Calculated properties

TiLi2S3 (space group C2/m) by HSE06 with spin-orbit coupling where it matters, at 300 K -> conduction-band DOS effective mass from HSE06 1.52 m₀